DFT results

Crystal & Space group & Functional & Remark & Bulk over shear modulus & Longitudinal sound speed [km/s] & Transverse sound speed [km/s] & Mean sound speed [km/s] & Debye temperature [K] & Minimum lattice thermal conductivity [W/(m K)] \\
\hline
Hf2 Ni2 Zr3 & C2/m & DFT (r2SCAN) & metallic, and in good metals electrons carry most of the heat & 2.87 & 4.32 & 2.11 & 2.37 & 263 & 0.66 \\